DFT results

When RuHfSi (space group Pnma, No. 62) is calculated with DFT-PBEsol, the unit cell volume is 186.2 Å³, the number of atoms in the cell is 12 and the volume per atom is 15.51 Å³.
When CrYLaO6 (space group P-1, No. 2) is calculated with DFT (r2SCAN), the unit cell volume (Z = 2) is 239.6 Å³.
We ran DFT (r2SCAN) on CuNb7 (space group R-3m, No. 166) and found that its unit cell volume (hexagonal axes, 24 atoms) is 416.4 Å³ and its volume per atom is 17.35 Å³.
We ran DFT-PBEsol on Zn2Pd3Cu3Ba8 (space group P1, No. 1) and found that its unit cell volume is 493.1 Å³, its number of formula units Z is 1 and its volume per atom is 30.82 Å³.
We ran MACE-MPA-0 (machine-learned potential) on Eu4SeS3 (space group Pm-3m, No. 221) and found that its unit cell volume is 208.5 Å³, its number of atoms in the cell is 8 and its volume per atom is 26.07 Å³.
When PbCoNb (space group P-62m, No. 189) is calculated with SevenNet-0 (machine-learned potential), the unit cell volume is 154.8 Å³, the number of atoms in the cell is 9 and the volume per atom is 17.20 Å³.
We ran GFN1-xTB (tight binding) on Ga5P3As2 (space group I-4m2) and found that its unit cell volume is 460.8 Å³ and its number of formula units Z is 2.
We ran r2SCAN+rVV10 on Cr2MnO8 (space group P-3, No. 147) and found that its unit cell volume is 141.5 Å³ and its number of formula units Z is 1.